HSE predicts that PbMn13SeS13 [P1] has a calculated energy gap of 2.72 eV.
M08-SO predicts that orthorhombic Cd8SeTe7 [Pmm2] has a calculated energy gap of 2.49 eV.